When Ca3Ni7Pt2 (R-3m, No. 166) is calculated with r2SCAN + SOC, the MCA constant is 0.79 MJ/m³, the MAE is 0.13 meV per magnetic atom and the spin magnetisation is 0.19 T.